First-principles data

Crystal  Symmetry  Method  Result
LaPdNiZn  R3m  r2SCAN meta-GGA  volume of the conventional unit cell (hexagonal axes) 231.4 Å³; number of formula units Z 3
CaAu$_{2}$Cd  Fm$\bar{3}$m, cubic  r2SCAN meta-GGA  volume of the conventional unit cell (Z = 4) 338.0 Å³
K$_{2}$Fe(PO$_{4}$)$_{2}$  P$\bar{3}$, trigonal  r2SCAN+U  volume of the conventional unit cell (Z = 1) 194.3 Å³
AgSnGaF$_{6}$  P312, trigonal  r2SCAN meta-GGA  volume of the conventional unit cell (9 atoms) 135.9 Å³; volume per atom 15.09 Å³
K$_{4}$RuO$_{4}$  C2/m, monoclinic  r2SCAN meta-GGA  volume of the conventional unit cell 337.5 Å³; number of formula units Z 2; volume per atom 18.75 Å³
Nb$_{3}$AlC$_{2}$  P6$_{3}$/mmc, hexagonal  GGA-PBEsol  volume of the conventional unit cell 158.0 Å³; number of atoms in the cell 12; volume per atom 13.17 Å³
K$_{4}$AgCl$_{5}$  I4, tetragonal  PET-OMAD-S (machine-learned potential)  volume of the conventional unit cell 564.0 Å³; number of formula units Z 2
SnSi$_{7}$  P$\bar{4}$3m, cubic  revPBE  volume of the conventional unit cell 179.6 Å³; number of atoms in the cell 8
Mn$_{5}$FeCo$_{2}$Ni$_{4}$  P4/mmm, tetragonal  r2SCAN meta-GGA  volume of the conventional unit cell 145.2 Å³; number of formula units Z 1; volume per atom 12.10 Å³
tetragonal LuO(OH)  -  r2SCAN+D4  volume of the conventional unit cell 156.6 Å³; number of atoms in the cell 16
BTeS  P$\bar{1}$, triclinic  r2SCAN+D3(BJ)  volume of the conventional unit cell (6 atoms) 156.0 Å³
rutile SnO$_{2}$  P4$_{2}$/mnm, tetragonal  PW91  volume of the conventional unit cell (Z = 2) 75.52 Å³